Computed values

## Pd₂CuAl in P4/mmm
r²SCAN results
partial DOS of Pd 4d states at E_F per eV and Pd atom: 0.18
partial DOS of Cu 3d states at E_F per eV and Cu atom: 0.093
partial DOS of Al 3p states at E_F per eV and Al atom: 0.29